AgSbSeS in R3m | r2SCAN+D4 | volume of the unit cell (hexagonal axes) 266.2 Å³ | number of formula units Z 3
Y₃Cu₄Ge₄ (yttrium copper germanide) in Immm | MACE-MPA-0 (machine-learned potential) | volume of the unit cell (22 atoms) 394.4 Å³